Ta2NiB2H (space group P4/mbm) by r2SCAN meta-GGA → conventional cell volume 114.0 Å³, number of atoms in the cell 12